DFT-r2SCAN gives YS/Si(110) an interface energy of 0.87 J/m². DFT-r2SCAN predicts that Sm/β-Ga₂O₃(001) has an interface energy of -7.13 J/m².